PET-OMat-S (machine-learned potential) predicts that HfTiCoSi$_2$ (I$\bar{4}$m2, No. 119) has a unit-cell volume of 150.9 Å³, a number of formula units Z of 2 and a volume per atom of 15.09 Å³. PET-MAD-S 1.6 (machine-learned potential) gives Ba$_4$Y$_2$ScInSe$_{10}$ (Cm, No. 8) a unit-cell volume (36 atoms) of 1078 Å³. LDA predicts that K2LiSbI6 (Fm-3m) has a unit-cell volume (40 atoms) of 1494 Å³ and a volume per atom of 37.34 Å³. PET-MAD-S 1.6 (machine-learned potential) gives CsLiTiF$_6$ (P312, No. 149) a unit-cell volume (9 atoms) of 154.0 Å³. r²SCAN gives TiPt$_2$Zn$_2$Ga (Pmc2$_1$, No. 26) a unit-cell volume (Z = 2) of 184.2 Å³. r²SCAN gives KAcSn2O6 (R32) a unit-cell volume (hexagonal axes, 30 atoms) of 406.8 Å³ and a volume per atom of 13.56 Å³. r²SCAN predicts that Mn$_6$RhPt (P4/mmm, No. 123) has a unit-cell volume (Z = 1) of 113.5 Å³. GGA-PBEsol predicts that SnSi2 (Fm-3m) has a unit-cell volume (12 atoms) of 270.9 Å³. rVV10 gives IBr$_3$ (P$\bar{1}$, No. 2) a unit-cell volume of 277.0 Å³, a number of formula units Z of 2 and a volume per atom of 34.63 Å³. r2SCAN+rVV10 predicts that YHfSnN3 (Pnma) has a unit-cell volume of 375.1 Å³ and a number of atoms in the cell of 24. SevenNet-l3i5 (machine-learned potential) gives NaRhF6 (Fm-3m) a unit-cell volume (32 atoms) of 579.4 Å³. r²SCAN predicts that Sc$_2$IrAl$_3$ (P6$_3$/mmc, No. 194) has a unit-cell volume (Z = 2) of 204.2 Å³. HSE predicts that Th2AsON (P3m1) has a unit-cell volume of 98.55 Å³ and a number of atoms in the cell of 5. GGA-PBEsol gives LaY$_5$Bi$_6$ (C2/m, No. 12) a unit-cell volume of 747.6 Å³ and a number of formula units Z of 2. r²SCAN predicts that NaGeSbTe$_3$ (P3m1, No. 156) has a unit-cell volume of 181.5 Å³ and a number of formula units Z of 1. optB86b-vdW gives Zr$_5$Sn$_3$ (P6$_3$/mcm, No. 193) a unit-cell volume (16 atoms) of 358.9 Å³. MACE-MPA-0 (machine-learned potential) predicts that Na8Ti3SnO12 (C2) has a unit-cell volume (Z = 2) of 562.7 Å³. r2SCAN+rVV10 gives high carnegieite (NaAlSiO$_4$) a unit-cell volume (28 atoms) of 391.7 Å³ and a volume per atom of 13.99 Å³. r2SCAN+U+rVV10 predicts that NaCo2(SO3)2(OH)·H2O (P-1) has a unit-cell volume of 348.5 Å³ and a number of formula units Z of 2. r²SCAN gives LuMn$_4$P$_2$ (P4$_2$/mnm, No. 136) a unit-cell volume (Z = 2) of 196.0 Å³ and a volume per atom of 14.00 Å³. r²SCAN gives Tl$_3$VO$_4$ (R3m, No. 160) a unit-cell volume (hexagonal axes, 24 atoms) of 472.8 Å³. r²SCAN predicts that Sr$_2$TiOsO$_6$ (Fm$\bar{3}$m, No. 225) has a unit-cell volume (40 atoms) of 482.4 Å³. r²SCAN gives Zr6Mn2Pt (Immm) a unit-cell volume (Z = 4) of 720.7 Å³. HSE gives LaYCu$_2$Hf$_4$N$_8$ (Amm2, No. 38) a unit-cell volume (Z = 2) of 394.3 Å³.